Computed values

Crystal & Symmetry & Functional & ΔE to next VB (same spin) [eV] \\
\hline
BiO$_{14}$Ru$_4$Y$_3$ & R$\bar{3}$m, no. 166 & r2SCAN & 0.01 \\